r²SCAN+U predicts that MnFeO(BO3) (Pnma) has a modulus of elasticity in shear of 58.7 GPa, an E of 156 GPa, a Poisson's coefficient ν of 0.33, a volumetric mass density of 4.32 g/cm3, an incompressibility K of 150 GPa and a universal anisotropy of 0.53.